chalcopyrite CuBSe2, (100) plane strained biaxially by -4.5%
functional: LDA
volume: 15.5 Å³/atom

bulk Janus 2H-MoSeS
functional: HSE06
electronic permittivity: 12.0
refractive index: 3.47
birefringence: 1.430
reflectance below the gap: 0.305
electronic polarisability: 10.9 Å³ per formula unit